r2SCAN meta-GGA run on CaBe2Ge2-type NdIr2Si2 finished: volume of the conventional unit cell = 171.6 Å³, number of formula units Z = 2